First-principles data

Hg8SSe7 (P3m1, No. 156) by DFT-r2SCAN -> volume of the unit cell 468.4 Å³, number of formula units Z 1
SnZrSrCaO6 (F-43m, No. 216) by DFT-PBEsol -> volume of the unit cell 542.7 Å³, number of atoms in the cell 40
Ru4Bi3CaO14 (C2, No. 5) by DFT-r2SCAN -> volume of the unit cell (44 atoms) 544.3 Å³
VCrInF6 (P312, No. 149) by r2SCAN+U -> volume of the unit cell 147.4 Å³, number of atoms in the cell 9